Simulation summary

Calculations on Sr<sub>2</sub>MnAs<sub>2</sub> (Cmc2<sub>1</sub>, No. 36) with r²SCAN+rVV10 and HSE06 yield a frequency of the strongest IR mode of 168 cm⁻¹, a maximum IR mode intensity of 259 km/mol, a total integrated IR intensity of 1187 km/mol and a largest ω<sub>LO</sub> among the polar modes of 245 cm⁻¹.
Calculations on CuSeO4 (P21/m) with r²SCAN and HSE06 yield a frequency of the strongest IR mode of 697 cm⁻¹, a maximum IR mode intensity of 696 km/mol, a total integrated IR intensity of 2988 km/mol and a largest ω<sub>LO</sub> among the polar modes of 955 cm⁻¹.
Calculations on Ga<sub>2</sub>Se<sub>2</sub>S (Cc, No. 9) with DFT-r2SCAN yield a frequency of the strongest IR mode of 314 cm⁻¹, a maximum IR mode intensity of 277 km/mol, a total integrated IR intensity of 1300 km/mol and a largest ω<sub>LO</sub> among the polar modes of 349 cm⁻¹.